Crystal; Symmetry; Functional; Result
BaGaSb; P3m1; PET-OMAD-S (machine-learned potential); bulk modulus 36 GPa
Al₂As₂Cs₂O₉; P1̄; r2SCAN shifted to the HSE06 gap; "optical absorption edge at 1 μm⁻¹ (direct transitions only) 6.25 eV; theoretical blueshift of the absorption onset from the bandgap 0.32 eV; optical absorption edge at 10 μm⁻¹ (direct transitions only) 7.30 eV; optical absorption coefficient for vertical transitions at a wavelength of 589 nm 0.00 per μm; ideal solar cell efficiency η (thickness L = 0.5 μm, direct absorption) 0.0 %"